With r2SCAN+rVV10, we obtain for Cd(0001) on Ti2N(101) (anti-rutile structure) a work of separation (WoS) of 2.15 J/m2, a W_adh (upper limit 2 × metal surface energy) of 0.92 J/m2, an angle of contact of 0 degrees and an interfacial spacing d of 1.95 angstrom.

Calculations on ordered Cd₀.₅Hg₀.₅S₀.₅Te₀.₅ (Pmm2, no. 25) with r2SCAN+SOC yield a calculated E_gap of 0.00 eV.

With HSE06 + spin-orbit coupling, we obtain for CB electrons in defect chalcopyrite ZnIn₂Te₄ a thermopower S with 1e+18 carriers/cm³ at 300 K of -261 μV K⁻¹, a thermopower S with 1e+19 carriers/cm³ at 300 K of -129 μV K⁻¹, a thermopower S with 1e+20 carriers/cm³ at 300 K of -83 μV K⁻¹ and a thermopower S with 1e+21 carriers/cm³ at 300 K of -41 μV K⁻¹.

With r2SCAN+rVV10, we obtain for Cd3Te2Se (Cc) an electron effective mass me* at 15° to [101̄] of 0.098 mₑ, an electron effective mass me* at 15° to [101] of 0.099 mₑ and a b-axis electron effective mass of 0.10 mₑ.